First-principles data

formula & space group & functional & valence band edge splitting ΔE_v between spin channels [eV] & opposite-spin conduction band edge above the CBM [eV] \\
\hline
monoclinic CaZrV2O7 & C2 & r2SCAN+U & 2.40 & 0.94 \\